Simulation summary

AgCl$_6$CuIn (C2, no. 5) by hybrid DFT (HSE06) -> calculated band gap 1.7 eV
bilayer with Mo$_{0.75}$W$_{0.25}$Se$_2$ on top of WTeSe by r²SCAN+rVV10 with HSE06 band edges (remark: this method failed a lab check: barrier for holes) -> hole barrier from the lower sheet into the upper 0.136 eV
MnO$_8$RbW$_2$ (C2/m, no. 12) by r²SCAN+U -> mean Bader charge (Rb) 0.90 e, mean Bader charge (Mn) 1.99 e, mean Bader charge (W) 3.01 e, mean Bader charge (O) -1.11 e
Bi$_2$Cs$_2$Zr (Ibam, no. 72) by r²SCAN+rVV10 -> hole mass (along c) 0.14 m_e, hole mass (along b) 0.98 m_e, hole mass (along a) 2.8 m_e
Ba3Pt2O9 (R-3c), at 300 K by DFT (r2SCAN) (remark: metallic, and in good metals electrons carry most of the heat; the lattice part leaves out scattering by electrons, so may be too high) -> lattice thermal conductivity (a) 2.2 W/(m K), lattice thermal conductivity (b) 2.2 W/(m K), lattice thermal conductivity (c) 2.1 W/(m K)
GaPS2Se2 (P1, no. 1) by DFT (r2SCAN) -> energy of formation -0.4 eV per atom
Sc4CBi2N (P-3m1) by DFT (r2SCAN) -> field gradient Vzz (N) -0.08 ×10²¹ V/m², field gradient's asymmetry (N) 0.00, quadrupole coupling size (N) 0.037 MHz, highest NQR line (N) 0.028 MHz
a-HfO$_2$ with a crystalline Nb$_3$TaC$_4$ metal gate by DFT (r2SCAN) (remark: a learned potential made the glass; this method failed its lab check) -> effective work function 4.125 eV
BBaNaO$_3$ (C2/m, no. 12) by DFT (r2SCAN) -> electron Frohlich coupling 3.13, electron polaron binding 160 meV, electron polaron mass 1.2 m_e, hole Frohlich coupling 9.42, mean longitudinal polar phonon 48 meV
AgMgInSe3 (Cm), holes by HSE06 + SOC -> Seebeck coefficient at 300 K (doping 1e+18 per cm³) 580 μV/K, Seebeck coefficient at 300 K (doping 1e+19 per cm³) 382 μV/K, Seebeck coefficient at 300 K (doping 1e+20 per cm³) 185 μV/K, Seebeck coefficient at 300 K (doping 1e+21 per cm³) 37 μV/K
InTm$_2$ (P6$_3$/mmc, no. 194) by DFT (r2SCAN) (remark: 4f moments left out) -> log moment slope with log volume -0.56, hydrostatic bulk modulus 61.5 GPa
Al$_2$BeS$_4$ (I-42m, no. 121), absolute temperature 300 K by DFT (r2SCAN) -> median free path (heat carriers) 130 nm, median speed (heat carriers) 3.9 km/s, median lifetime (heat carriers) 30 ps
rhombohedral F$_3$Fe (10-14), top layer F, then FeF by r²SCAN+U -> calculated gap at face 3.07 eV
Mn4Al11 (P-1) by DFT (r2SCAN) -> highest phonon frequency 433 cm-1, mean phonon frequency 260 cm-1, Debye temperature of the mean phonon frequency 499 K, widest phonon gap 0 cm-1, zero point energy 48.4 meV/atom, isochoric specific heat at 298 K 0.630 J/(g K)
AgGaI3Br (P1) by r²SCAN+rVV10 -> mean Bader charge (Ag) 0.37 e, mean Bader charge (Ga) 1.13 e, mean Bader charge (I) -0.33 e, mean Bader charge (Br) -0.50 e
AlKSb$_4$ (Pnma, no. 62) by r²SCAN+rVV10 -> hole mass (along a) 0.16 m_e, hole mass (along b) 0.59 m_e, hole mass (along c) 1.0 m_e
amorphous AlSiO$_x$N$_y$ (Al:Si = 65:35, O:N = 57:43) by DFT (r2SCAN) (remark: a learned potential made the glass) -> static dielectric constant 8.901
NiPdTi$_4$V$_2$ (Pmmm, no. 47) by DFT (r2SCAN) -> net moment 0.0 μB per atom
Bi$_2$Ge$_3$Se$_6$ (R3m, no. 160) by r²SCAN + SOC (remark: The undoped crystal's own electrons and holes change the coefficient by 10 μV/K or more up to 10²⁰ per cm³ at 300 K, up to 10²¹ at 600 K and up to 10²¹ at 900 K, and the second set's often at heavier doping and lower temperature too. Those values, of which some even have their sign reversed, hang on the overlap, and on giving electrons and holes the same relaxation time. r2SCAN can close a real gap. HSE06 gives these bands no gap) -> undoped carriers of each sign (300 K) 3.2e+20 per cm³, undoped carriers of each sign (600 K) 3.8e+20 per cm³, undoped carriers of each sign (900 K) 4.6e+20 per cm³
Fe3NiSi (P213) by DFT (r2SCAN) -> magnetisation 1.75 T, spin polarisation at Fermi level -63 %
O$_5$SiZn$_2$ (Imm2, no. 44), absolute temperature 600 K by DFT (r2SCAN) -> frequency below which heat is carried (50%) 48 cm-1, frequency below which heat is carried (90%) 99 cm-1
MgPt$_9$Zn$_2$ (P4/mmm, no. 123) by DFT (r2SCAN) -> unscreened plasma energy of free electrons 5.94 eV, least unscreened plasma energy over polarisations 5.64 eV, plasmonic quality −ε1/ε2 at 633 nm 0.27, sunlight absorbed by an opaque piece 31 %, daylight through a 10 nm film 16 %, width of hyperbolic range 0.00 eV
Sm3CoAlS7 (P63) by DFT (r2SCAN) -> quadrupole coupling size (Al) 0.669 MHz, highest NQR line (Al) 0.200 MHz
TaV$_8$Zr$_3$ (R3m, no. 160) by DFT (r2SCAN) -> calculated band gap with spin-orbit coupling 0.00 eV